Simulation summary

| crystal | symmetry | theory | volume of the unit cell [Å³] | number of atoms in the cell |
|---|---|---|---|---|
| IrAgNi$_{2}$Al$_{4}$ | I4mm | DFT-HSE06 | 213.9 | 16 |